Simulation summary

formula & symmetry & method & remark & result \\
\hline
LiIn$_2$Al$_3$S$_8$ & Imm2, #44 & r2SCAN+rVV10 & - & net moment 0.00 μB/formula unit \\
RaMnO$_3$ & P6$_3$/mmc, #194 & r²SCAN & - & net magnetic moment per f.u. 0.00 μ_B \\
Ca$_2$AlVO$_6$ & P2$_1$/c, #14 & r2SCAN+U & - & net magnetic moment 0.00 μB/formula unit \\
Li$_2$BiTa$_3$S$_6$ & C2/m, #12 & optB86b-vdW & - & total spin moment 0.00 μB per formula unit \\
Rb2NaBiBr6 & Fm-3m & r2SCAN+rVV10 & - & magnetic moment per formula unit 0.00 μB \\
CoMn2TaO6 & P1 & r²SCAN & - & net magnetic moment per f.u. 6.0 μ_B \\
TlV$_5$S$_{10}$ & Cm, #8 & r²SCAN & the magnetic order is undecided & magnetic moment per formula unit 6.00 μB \\
NaGaSe$_2$ & I4/mcm, #140 & r2SCAN+rVV10 & - & magnetic moment per formula unit 0.00 μB \\
V$_3$HfCN$_3$ & P4/mmm, #123 & v2-sregTM & another spin order may be lower & total magnetic moment 2.05 μB/formula unit \\
BeCo$_2$O$_4$ & Imma, #74 & r²SCAN & - & magnetic moment 0.00 μB/formula unit \\
SnReS$_2$Se$_2$ & P$\bar{3}$m1, #164 & LDA (VWN) & another spin order may be lower & total magnetic moment 0.82 μB per formula unit \\
Ti$_2$W$_2$AgCu$_5$ & P4mm, #99 & r²SCAN & another spin order may be lower & net moment 0.64 μB/formula unit \\
Hg$_3$O$_2$(TeO$_3$) & P6$_3$mc, #186 & r2SCAN+rVV10 & - & net magnetic moment per f.u. 0.00 μ_B \\
Hg$_2$PCl$_2$ & C2/m, #12 & r2SCAN+rVV10 & - & net magnetic moment 0.00 μB per formula unit \\
PdICl & P2$_1$2$_1$2, #18 & rev-vdW-DF2 & - & net moment 0.00 μB/formula unit \\
FeTe & Cmme & r2SCAN+rVV10 & - & net magnetic moment 0.00 μB/formula unit \\
Cs$_3$YF$_6$ & I4/mmm, #139 & r²SCAN & - & total magnetic moment per formula unit 0.00 μB \\
Mg$_4$BeSi$_{10}$O$_{25}$ & P2/c, #13 & r²SCAN & - & total magnetic moment 0.00 μB/formula unit \\
PrAgBr4 & P3 & r2SCAN+rVV10 & 4f moments left out & magnetic moment 0.00 μB/formula unit \\
Y$_2$Mo$_3$O$_{12}$ (yttrium molybdate) & C2/c, #15 & r²SCAN & - & net moment 0.00 μB/formula unit \\
ScTiNi$_2$P$_2$ & P2$_1$/m, #11 & r²SCAN & the magnetic order is undecided & total spin moment 0.7 μB per formula unit \\
TiVS$_3$Se & P3m1, #156 & LDA & - & total spin moment 0.00 μB per formula unit \\
NaScTe2 & R-3m & r²SCAN & - & total magnetic moment per formula unit 0.00 μB \\
ZrCo$_3$Si$_2$ & C2/m, #12 & r²SCAN & - & net magnetic moment per f.u. 0.00 μ_B \\